{"compound": "triclinic Hg3Sb2Br2", "space_group": "P-1", "method": "r2SCAN+rVV10", "magnitude of the Br quadrupole coupling constant [MHz]": 246, "frequency of the uppermost Br NQR line [MHz]": 123}
{"compound": "tetragonal RbGeBr2Cl", "space_group": "P4/mmm", "method": "r2SCAN+rVV10", "magnitude of the Ge quadrupole coupling constant [MHz]": 5.41, "frequency of the uppermost Ge NQR line [MHz]": 0.902, "principal EFG component Vzz at the Br site [×10²¹ V/m²]": 28.4, "asymmetry parameter of the electric field gradient at Br": 0.04, "magnitude of the Br quadrupole coupling constant [MHz]": 212, "frequency of the uppermost Br NQR line [MHz]": 106}
{"compound": "monoclinic Mg2TaNbN4", "space_group": "P2/m", "method": "r²SCAN", "magnitude of the Nb quadrupole coupling constant [MHz]": 24.2, "frequency of the uppermost Nb NQR line [MHz]": 4.03}
{"compound": "La3AgGa3Ge2", "space_group": "P-62m", "method": "r²SCAN", "magnitude of the Ge quadrupole coupling constant [MHz]": 71.1, "frequency of the uppermost Ge NQR line [MHz]": 11.8}
{"compound": "tetragonal HoTi2Ga4", "space_group": "I4/mmm", "method": "r²SCAN", "magnitude of the Ga quadrupole coupling constant [MHz]": 27.1, "frequency of the uppermost Ga NQR line [MHz]": 13.9}
{"compound": "orthorhombic RbKHI3", "space_group": "Cmcm", "method": "r2SCAN+rVV10", "magnitude of the K quadrupole coupling constant [MHz]": 3.30, "frequency of the uppermost K NQR line [MHz]": 1.65, "principal EFG component Vzz at the H site [×10²¹ V/m²]": 0.39, "asymmetry parameter of the electric field gradient at H": 0.06, "magnitude of the H quadrupole coupling constant [MHz]": 0.027, "frequency of the uppermost H NQR line [MHz]": 0.020}
{"compound": "tetragonal RbNa2AsO4", "space_group": "I-42m", "method": "r²SCAN", "magnitude of the Na quadrupole coupling constant [MHz]": 4.25, "frequency of the uppermost Na NQR line [MHz]": 2.12, "principal EFG component Vzz at the As site [×10²¹ V/m²]": -0.041, "asymmetry parameter of the electric field gradient at As": 0.00, "magnitude of the As quadrupole coupling constant [MHz]": 0.307, "frequency of the uppermost As NQR line [MHz]": 0.154}
{"compound": "monoclinic KLaSnSe4", "space_group": "P2_1", "method": "r2SCAN+rVV10", "magnitude of the La quadrupole coupling constant [MHz]": 31.3, "frequency of the uppermost La NQR line [MHz]": 6.67, "principal EFG component Vzz at the Sn site [×10²¹ V/m²]": -5.34, "asymmetry parameter of the electric field gradient at Sn": 0.91}
{"compound": "Na2MnGe2Se6", "space_group": "I4/mcm", "method": "r2SCAN+rVV10", "magnitude of the Mn quadrupole coupling constant [MHz]": 16.0, "frequency of the uppermost Mn NQR line [MHz]": 4.81, "principal EFG component Vzz at the Ge site [×10²¹ V/m²]": 4.24, "asymmetry parameter of the electric field gradient at Ge": 0.59, "magnitude of the Ge quadrupole coupling constant [MHz]": 20.1, "frequency of the uppermost Ge NQR line [MHz]": 3.25}
{"compound": "tetragonal CoPt9Ga2", "space_group": "P4/mmm", "method": "r²SCAN", "magnitude of the Ga quadrupole coupling constant [MHz]": 0.503, "frequency of the uppermost Ga NQR line [MHz]": 0.251}
{"compound": "CaY2GaN", "space_group": "P4/mmm", "method": "r²SCAN", "magnitude of the N quadrupole coupling constant [MHz]": 0.082, "frequency of the uppermost N NQR line [MHz]": 0.061}
{"compound": "Cu2CoSnS4", "space_group": "I-42m", "method": "r²SCAN", "magnitude of the S quadrupole coupling constant [MHz]": 18.4, "frequency of the uppermost S NQR line [MHz]": 9.24}
{"compound": "tetragonal La2Zn4GeSi3", "space_group": "P-4m2", "method": "r²SCAN", "magnitude of the Ge quadrupole coupling constant [MHz]": 58.6, "frequency of the uppermost Ge NQR line [MHz]": 9.76}
{"compound": "orthorhombic BaAg2CrS4", "space_group": "I222", "method": "r²SCAN", "magnitude of the S quadrupole coupling constant [MHz]": 10.2, "frequency of the uppermost S NQR line [MHz]": 5.15}
{"compound": "monoclinic NaAsP2O8", "space_group": "C2/m", "method": "r²SCAN", "magnitude of the As quadrupole coupling constant [MHz]": 21.3, "frequency of the uppermost As NQR line [MHz]": 10.7, "principal EFG component Vzz at the P site [×10²¹ V/m²]": -5.93, "asymmetry parameter of the electric field gradient at P": 0.15}
{"compound": "monoclinic Sr2Ni2Zn3", "space_group": "C2/m", "method": "r²SCAN", "magnitude of the Ni quadrupole coupling constant [MHz]": 16.8, "frequency of the uppermost Ni NQR line [MHz]": 9.03}